[HSE06+D3] orthorhombic Li₂SiS₃ (space group Cmc2₁, No. 36): calculated min. direct gap = 4.38 eV, ρ_calc = 2.08 g/cc, energy relative to the most stable decomposition products = -16 meV per atom [experimental value: density 1.97 g/cm³ (equilibrium orthorhombic, calculated from lattice parameters)]
[r2SCAN] TaNbCo (space group Fmmm): ΔEf = -0.14 eV atom⁻¹
[r2SCAN+U] Gd5Co2O12 (space group P1): energy above hull (E_hull) = 28 meV per atom, ρ_calc = 7.40 g/cc
[the study of doping limits (r2SCAN+rVV10, against HSE06's band edges)] tetragonal Zn₃BeS₄ (space group I4̄2m, No. 121): p-type pinning level E_pin − E_VBM = -0.26 eV, n-type doping limit below the CBM = 0.78 eV
[PBEsol + spin-orbit coupling] CaTaIr2Al (space group I-4m2): maximum phonon energy = 43 meV
[HSE06] monoclinic Tl₂ZnPu₃O₁₂ (space group C2/m, No. 12): calculated Eg = 2.54 eV
[r2SCAN] orthorhombic GaAlO₃ (space group Pna2₁, No. 33): ν of the strongest IR band = 566 1/cm, IIR of the strongest band = 357 km/mol, total infrared intensity = 3702 km/mol, maximum polar LO phonon wavenumber = 882 1/cm
[HSE06] hexagonal SmCuSn (space group P6₃mc, No. 186): S (undoped, 300 K) = -13 uV/K, S (undoped, 600 K) = -22 uV/K, S (undoped, 900 K) = -27 uV/K